Calculated properties

At the r²SCAN level, Hf₃TiAl₂C₂ (P3m1) shows a cell volume V (8 atoms) of 127.0 Å³.